When Cu4TiSe4 [P-43m] is calculated with HSE06+D3, the cell volume V (9 atoms) is 170.9 Å³.
When InAlNbTe₅ [P2] is calculated with r²SCAN+rVV10, the cell volume V (Z = 8) is 2140 Å³.
When hcp Ca [P6₃/mmc] is calculated with GGA-PBEsol, the cell volume V is 81.55 Å³ and the number of atoms in the cell is 2.
When Mn₃NiN [P4/nmm] is calculated with r²SCAN+rVV10, the cell volume V (10 atoms) is 113.3 Å³.